r2SCAN+rVV10 run on NiAs2S4 (Fd-3m) finished: conventional cell volume = 1038 Å³, number of formula units Z = 8, volume per atom = 18.53 Å³